- CuLaO2 (copper lanthanum oxide) [C2/m]: HSE06 calculated electronic band gap 3.79 eV